compound  space group  theory  result
BiIn2Mg2  P4/mbm  r²SCAN+rVV10  electrons per atom (filled shells, In 5s) 1.4; band centre from the Fermi level (filled shells, In 5s) -5.45 eV; electrons per atom (filled shells, In 5p) 2.6; band centre from the Fermi level (filled shells, In 5p) -3.08 eV; electrons per atom (filled shells, Bi 6s) 1.9; band centre from the Fermi level (filled shells, Bi 6s) -10.81 eV
C26H30Cl2F2N4O2Pd  P-1  r²SCAN+rVV10  electrons per atom (filled shells, F 2p) 5.2; band centre from the valence band top (filled shells, F 2p) -6.16 eV
Pd6MoMg  P4/mmm  DFT (r2SCAN)  electrons per atom (filled shells, Mo 4d) 5.0; band centre from the Fermi level (filled shells, Mo 4d) -3.16 eV; electrons per atom (filled shells, Pd 4d) 9.3; band centre from the Fermi level (filled shells, Pd 4d) -3.12 eV
C10H16Cu3N10Zn  P-1  r²SCAN+rVV10  electrons per atom (filled shells, Cu 3d) 9.5; band centre from the valence band top (filled shells, Cu 3d) -2.16 eV; electrons per atom (filled shells, Zn 3d) 9.9; band centre from the valence band top (filled shells, Zn 3d) -6.34 eV; electrons per atom (filled shells, C 2p) 2.7; band centre from the valence band top (filled shells, C 2p) -5.09 eV
TiLuO3Cl  C2/m  DFT (r2SCAN)  electrons per atom (filled shells, Lu 5d) 1.2; band centre from the valence band top (filled shells, Lu 5d) -2.42 eV; electrons per atom (filled shells, Lu 4f) 14; band centre from the valence band top (filled shells, Lu 4f) -1.82 eV; electrons per atom (filled shells, Ti 3d) 1.9; band centre from the valence band top (filled shells, Ti 3d) -2.92 eV
CoO5S  C2/c  r²SCAN+U  electrons per atom (filled shells, Co 3d) 6.8; band centre from the valence band top (filled shells, Co 3d) -4.47 eV; electrons per atom (filled shells, S 3p) 1.2; band centre from the valence band top (filled shells, S 3p) -6.32 eV; electrons per atom (filled shells, O 2p) 4.8; band centre from the valence band top (filled shells, O 2p) -3.08 eV
Cs2Ag2BaI6  C2/m  r²SCAN+rVV10  electrons per atom (filled shells, Cs 5p) 6.0; band centre from the valence band top (filled shells, Cs 5p) -7.73 eV; electrons per atom (filled shells, Ag 4d) 9.9; band centre from the valence band top (filled shells, Ag 4d) -2.88 eV; electrons per atom (filled shells, Ba 5p) 6.0; band centre from the valence band top (filled shells, Ba 5p) -12.57 eV
CuCoHf4As2  Pm  DFT (r2SCAN)  electrons per atom (filled shells, As 4s) 1.5; band centre from the Fermi level (filled shells, As 4s) -12.40 eV; electrons per atom (filled shells, As 4p) 3.8; band centre from the Fermi level (filled shells, As 4p) -4.50 eV
CaAu2Al4Si  P4/nmm  DFT (r2SCAN)  electrons per atom (filled shells, Au 5d) 9.5; band centre from the Fermi level (filled shells, Au 5d) -6.19 eV; electrons per atom (filled shells, Al 3p) 2.3; band centre from the Fermi level (filled shells, Al 3p) -3.95 eV; electrons per atom (filled shells, Si 3p) 3.4; band centre from the Fermi level (filled shells, Si 3p) -3.37 eV
Co3CrP4  Pm  DFT (r2SCAN)  electrons per atom (filled shells, Cr 3d) 5.5; band centre from the Fermi level (filled shells, Cr 3d) -2.42 eV; electrons per atom (filled shells, Co 3d) 8.0; band centre from the Fermi level (filled shells, Co 3d) -2.45 eV; electrons per atom (filled shells, P 3p) 3.5; band centre from the Fermi level (filled shells, P 3p) -5.13 eV
Ga20Mo4Te  I4/m  DFT (r2SCAN)  electrons per atom (filled shells, Te 5s) 1.7; band centre from the Fermi level (filled shells, Te 5s) -11.43 eV; electrons per atom (filled shells, Te 5p) 4.1; band centre from the Fermi level (filled shells, Te 5p) -3.17 eV
Pd2ZrMgSb2  I-42d  DFT (r2SCAN)  electrons per atom (filled shells, Zr 4d) 3.0; band centre from the valence band top (filled shells, Zr 4d) -2.92 eV; electrons per atom (filled shells, Pd 4d) 9.3; band centre from the valence band top (filled shells, Pd 4d) -4.30 eV; electrons per atom (filled shells, Sb 5s) 1.6; band centre from the valence band top (filled shells, Sb 5s) -10.27 eV
C6H5N2NaO6  C2  r²SCAN+rVV10  electrons per atom (filled shells, H 1s) 0.5; band centre from the valence band top (filled shells, H 1s) -6.38 eV
FeMgGe2O6  C2/c  r²SCAN+U  electrons per atom (filled shells, O 2p) 5.1; band centre from the valence band top (filled shells, O 2p) -4.78 eV
Zn8CuNi2  C2/m  DFT (r2SCAN)  electrons per atom (filled shells, Ni 3d) 9.1; band centre from the Fermi level (filled shells, Ni 3d) -1.83 eV; electrons per atom (filled shells, Cu 3d) 9.8; band centre from the Fermi level (filled shells, Cu 3d) -3.58 eV; electrons per atom (filled shells, Zn 3d) 10; band centre from the Fermi level (filled shells, Zn 3d) -7.86 eV
TiMn2Sb  Fm-3m  DFT (r2SCAN)  electrons per atom (filled shells, Mn 3d) 5.8; band centre from the Fermi level (filled shells, Mn 3d) -2.69 eV; electrons per atom (filled shells, Ti 3d) 3.1; band centre from the Fermi level (filled shells, Ti 3d) -1.76 eV; electrons per atom (filled shells, Sb 5s) 1.5; band centre from the Fermi level (filled shells, Sb 5s) -11.20 eV
AgCuMgF6  C2/c  r²SCAN+U  electrons per atom (filled shells, Ag 4d) 9.3; band centre from the valence band top (filled shells, Ag 4d) -2.07 eV; electrons per atom (filled shells, Cu 3d) 9.1; band centre from the valence band top (filled shells, Cu 3d) -2.98 eV; electrons per atom (filled shells, F 2p) 5.7; band centre from the valence band top (filled shells, F 2p) -3.12 eV
C5H10N2O2  P21/c  r²SCAN+rVV10  electrons per atom (filled shells, N 2p) 4.1; band centre from the valence band top (filled shells, N 2p) -4.99 eV
RbTl2Zn2F7  I4/mmm  DFT (r2SCAN)  electrons per atom (filled shells, Zn 3d) 10; band centre from the valence band top (filled shells, Zn 3d) -3.55 eV; electrons per atom (filled shells, F 2p) 5.7; band centre from the valence band top (filled shells, F 2p) -2.75 eV
IrRhMoV  Pmmm  DFT (r2SCAN)  electrons per atom (filled shells, V 3d) 3.8; band centre from the Fermi level (filled shells, V 3d) -1.88 eV; electrons per atom (filled shells, Mo 4d) 5.2; band centre from the Fermi level (filled shells, Mo 4d) -2.84 eV; electrons per atom (filled shells, Rh 4d) 8.2; band centre from the Fermi level (filled shells, Rh 4d) -3.18 eV
Fe4ScGe6  Fmm2  DFT (r2SCAN)  electrons per atom (filled shells, Ge 4p) 2.8; band centre from the Fermi level (filled shells, Ge 4p) -3.69 eV
AlGa2Pt2NiZr3  Amm2  DFT (r2SCAN)  electrons per atom (filled shells, Zr 4d) 3.0; band centre from the Fermi level (filled shells, Zr 4d) -2.85 eV; electrons per atom (filled shells, Ni 3d) 8.8; band centre from the Fermi level (filled shells, Ni 3d) -2.42 eV; electrons per atom (filled shells, Pt 5d) 8.8; band centre from the Fermi level (filled shells, Pt 5d) -4.35 eV
MoW2Te2Se4  P3m1  r²SCAN+rVV10  electrons per atom (filled shells, W 5d) 5.0; band centre from the valence band top (filled shells, W 5d) -3.35 eV; electrons per atom (filled shells, Mo 4d) 5.5; band centre from the valence band top (filled shells, Mo 4d) -2.30 eV; electrons per atom (filled shells, Te 5s) 1.8; band centre from the valence band top (filled shells, Te 5s) -11.33 eV
SnGaMg5  P4/mmm  DFT (r2SCAN)  electrons per atom (filled shells, Sn 5p) 4.3; band centre from the Fermi level (filled shells, Sn 5p) -3.00 eV
Cu2Ba3Cs2Sb2S10  C2/m  r²SCAN+rVV10  electrons per atom (filled shells, Cs 5p) 6.0; band centre from the valence band top (filled shells, Cs 5p) -8.60 eV; electrons per atom (filled shells, Ba 5p) 6.0; band centre from the valence band top (filled shells, Ba 5p) -12.86 eV; electrons per atom (filled shells, Cu 3d) 9.7; band centre from the valence band top (filled shells, Cu 3d) -1.88 eV
lanthanum aluminum germanide  P63/mmc  DFT (r2SCAN)  electrons per atom (filled shells, La 5d) 2.3; band centre from the Fermi level (filled shells, La 5d) -2.21 eV; electrons per atom (filled shells, La 4f) 0.1; band centre from the Fermi level (filled shells, La 4f) -1.93 eV; electrons per atom (filled shells, Al 3p) 2.0; band centre from the Fermi level (filled shells, Al 3p) -3.57 eV
BaCa2As2  P-3m1  r²SCAN+rVV10  electrons per atom (filled shells, Ba 5p) 6.0; band centre from the valence band top (filled shells, Ba 5p) -12.59 eV; electrons per atom (filled shells, As 4s) 1.8; band centre from the valence band top (filled shells, As 4s) -8.72 eV; electrons per atom (filled shells, As 4p) 5.0; band centre from the valence band top (filled shells, As 4p) -0.64 eV
AgLuSe2  P-3m1  DFT (r2SCAN)  electrons per atom (filled shells, Ag 4d) 9.9; band centre from the valence band top (filled shells, Ag 4d) -3.41 eV; electrons per atom (filled shells, Lu 5d) 1.9; electrons per atom (filled shells, Lu 4f) 14; band centre from the valence band top (filled shells, Lu 4f) -4.79 eV; electrons per atom (filled shells, Se 4p) 4.7
Zn3PdMg2  R-3m  DFT (r2SCAN)  electrons per atom (filled shells, Pd 4d) 9.6; band centre from the Fermi level (filled shells, Pd 4d) -3.45 eV; electrons per atom (filled shells, Zn 3d) 10; band centre from the Fermi level (filled shells, Zn 3d) -7.66 eV
Pu3CaK2O12  P-1  r²SCAN+U  electrons per atom (filled shells, O 2p) 4.5; band centre from the valence band top (filled shells, O 2p) -2.32 eV
C12H11F3N6  P-1  r²SCAN+rVV10  electrons per atom (filled shells, F 2p) 5.1; band centre from the valence band top (filled shells, F 2p) -5.67 eV
Ga2Pd4Mg  Cc  DFT (r2SCAN)  electrons per atom (filled shells, Pd 4d) 9.4; band centre from the Fermi level (filled shells, Pd 4d) -3.16 eV; electrons per atom (filled shells, Ga 4s) 1.2; band centre from the Fermi level (filled shells, Ga 4s) -7.08 eV; electrons per atom (filled shells, Ga 4p) 2.2; band centre from the Fermi level (filled shells, Ga 4p) -3.69 eV